Q: What does DFT-HSE06 give for Ca₅P₈ (C2/m) (-1% equibiaxial strain in (001))?
A: The distance from phosphorus to the furthest atom in its first coordination sphere is 2.300 Å and the out-of-plane strain ε_⊥ for the (001) orientation is 0.533 %.